DFT results

Compound; Symmetry; System; Method; Result
PdAsS; Pmn21; wavelength: 517, thickness: 200; r2SCAN; "chroma √(a*² + b*²) 5; planar-surface αs 51 %; visible light transmittance of a film 200 nm thick 0.0 %; width of the spectral range with hyperbolic behavior 0.00 eV; reflectance contrast between polarisations at 517 nm 10 points"
cubic CaPd2Sn intermetallic; Fm-3m; wavelength: 633, thickness: 10; PBEsol; "chroma √(a*² + b*²) 17; planar-surface αs 37 %; light transmittance τv for a 10-nm-thick layer 42 %; width of the spectral range with hyperbolic behavior 0.00 eV"
monoclinic CdSb7As; Cm; wavelength: 633, thickness: 10; r2SCAN+rVV10; "chroma √(a*² + b*²) 5; planar-surface αs 34 %; visible light transmittance of a film 10 nm thick 10 %; width of the spectral range with hyperbolic behavior 0.00 eV; reflectance contrast between polarisations at 633 nm 11 points; mean absorption cross section per unit volume of a small sphere in water at wavelengths from 400 to 700 nm 7.3 μm² per μm³"
KCo2P2; I4/mmm; wavelength: 633, thickness: 10; r2SCAN; "chroma √(a*² + b*²) 18; planar-surface αs 57 %; visible light transmittance of a film 10 nm thick 33 %; width of the spectral range with hyperbolic behavior 0.26 eV; reflectance contrast between polarisations at 633 nm 14 points"
A15 Nb3Pt; Pm-3n; wavelength: 633, thickness: 10; r2SCAN; "chroma √(a*² + b*²) 3; planar-surface αs 32 %; light transmittance τv for a 10-nm-thick layer 10 %; width of the spectral range with hyperbolic behavior 0.00 eV"
orthorhombic Sr3Tl2Ge (strontium thallium germanide); Cmcm; wavelength: 633, thickness: 10; PBE; "chroma √(a*² + b*²) 2; planar-surface αs 46 %; visible light transmittance of a film 10 nm thick 28 %; width of the spectral range with hyperbolic behavior 0.25 eV; reflectance contrast between polarisations at 633 nm 28 points"
tetragonal Ti5Tc2Zn intermetallic; P4/mmm; wavelength: 633, thickness: 10; r2SCAN; "chroma √(a*² + b*²) 3; planar-surface αs 44 %; light transmittance τv for a 10-nm-thick layer 18 %; width of the spectral range with hyperbolic behavior 0.00 eV"
cubic PtGaAl intermetallic; F-43m; wavelength: 532, thickness: 10; PBE; "chroma √(a*² + b*²) 45; planar-surface αs 24 %; light transmittance τv for a 10-nm-thick layer 59 %; width of the spectral range with hyperbolic behavior 0.00 eV"
rhombohedral Pd3Sn2Se2 (palladium tin selenide); R-3m; wavelength: 633, thickness: 10; PBEsol; "chroma √(a*² + b*²) 3; planar-surface αs 45 %; visible light transmittance of a film 10 nm thick 24 %; width of the spectral range with hyperbolic behavior 0.00 eV; reflectance contrast between polarisations at 633 nm 1 points; mean absorption cross section per unit volume of a small sphere in water at wavelengths from 400 to 700 nm 13.9 μm² per μm³"
HfNiBe; P-6m2; wavelength: 1064, thickness: 10; r2SCAN; "chroma √(a*² + b*²) 7; planar-surface αs 36 %; visible light transmittance of a film 10 nm thick 31 %; width of the spectral range with hyperbolic behavior 0.00 eV; reflectance contrast between polarisations at 1064 nm 1 points"
rhombohedral HfBH; R-3m; wavelength: 633, thickness: 10; PBEsol; "chroma √(a*² + b*²) 7; planar-surface αs 44 %; visible light transmittance of a film 10 nm thick 29 %; width of the spectral range with hyperbolic behavior 0.00 eV; reflectance contrast between polarisations at 633 nm 3 points"